Calculated properties

CdSe (R3m) by r²SCAN => volume of the unit cell (hexagonal axes, Z = 12) 692.5 Å³
fergusonite NbLuO4 (C2/c) by HSE => volume of the unit cell 285.2 Å³, number of atoms in the cell 24
SnCd6Ta2C (R-3m) by GGA-PBEsol => volume of the unit cell (hexagonal axes, Z = 3) 575.7 Å³
Al2S2ICl (Cm) by r2SCAN+rVV10 => volume of the unit cell 330.8 Å³, number of formula units Z 2
Cd8Ag15Ge8BCSe31 (P1) by HSEsol => volume of the unit cell 1585 Å³, number of atoms in the cell 64
Hg3BiI3 (Pm) by PET-MAD-S 1.6 (machine-learned potential) => volume of the unit cell (Z = 1) 278.8 Å³
MoReSe4 (P-6m2) by PBE+D3(BJ) => volume of the unit cell (Z = 1) 116.9 Å³, volume per atom 19.49 Å³
TaAs (I41md) by r²SCAN => volume of the unit cell (8 atoms) 139.1 Å³
In3As2Sb (I-4m2) by GGA-PBEsol => volume of the unit cell 360.8 Å³, number of formula units Z 2
TiAgTe3 (P21/m) by r2SCAN+rVV10 => volume of the unit cell 276.8 Å³, number of atoms in the cell 10
CoWO7Se (Cmc21) by r2SCAN+U+rVV10 => volume of the unit cell (Z = 16) 2038 Å³
Zr4CN3 (Pm-3m) by PET-OMat-S (machine-learned potential) => volume of the unit cell 98.85 Å³, number of atoms in the cell 8, volume per atom 12.36 Å³
CsLaP4O12 (P21) by r2SCAN+D4 => volume of the unit cell (36 atoms) 586.8 Å³, volume per atom 16.30 Å³
AgBaAs (P63/mmc) by r²SCAN => volume of the unit cell (Z = 2) 166.9 Å³
GaAl3S2Te4 (P1) by r²SCAN => volume of the unit cell (10 atoms) 295.5 Å³
benitoite-type TiBaSi3O9 by r²SCAN => volume of the unit cell 375.5 Å³, number of formula units Z 2, volume per atom 13.41 Å³
TiS (P-6m2) by r²SCAN => volume of the unit cell 29.67 Å³, number of formula units Z 1, volume per atom 14.83 Å³
Pb5In7 (Pmm2) by r²SCAN => volume of the unit cell (Z = 1) 343.1 Å³
hexagonal CrSi2 by r²SCAN => volume of the unit cell 104.3 Å³, number of formula units Z 3
ZnCo8Nb3 (R3m) by r²SCAN => volume of the unit cell (hexagonal axes) 457.2 Å³, number of atoms in the cell 36
W2InAlO8 (P-3m1) by r²SCAN => volume of the unit cell 196.2 Å³, number of atoms in the cell 12
Pt2Zn2PbO8 (Pnnm) by r²SCAN => volume of the unit cell 304.2 Å³, number of atoms in the cell 26
Cd7STe6 (R3m) by GGA-PBEsol => volume of the unit cell (hexagonal axes, 42 atoms) 1377 Å³
Ga2Pd3Ca3 (Cmcm) by r²SCAN => volume of the unit cell 683.2 Å³, number of atoms in the cell 32
CoPtSi2 (Pmc21) by GGA-PBEsol => volume of the unit cell 105.1 Å³, number of atoms in the cell 8
Al5PAs2Sb2 (Imm2) by HSE => volume of the unit cell 495.2 Å³, number of formula units Z 2
WSe3 (Pm-3m) by PET-OMAD-S (machine-learned potential) => volume of the unit cell (Z = 1) 116.6 Å³
AlSeCl (C2/m) by r2SCAN+rVV10 => volume of the unit cell 311.9 Å³, number of formula units Z 4
KPb2 (P63/mmc) by r²SCAN => volume of the unit cell 423.0 Å³, number of formula units Z 4
MoV2O8 (Cmm2) by r²SCAN => volume of the unit cell (Z = 2) 286.0 Å³
BaFeSe2O8 (P-1) by r2SCAN+U => volume of the unit cell (Z = 1) 167.5 Å³
InNiSr (Pnma) by SevenNet-l3i5 (machine-learned potential) => volume of the unit cell (Z = 4) 287.0 Å³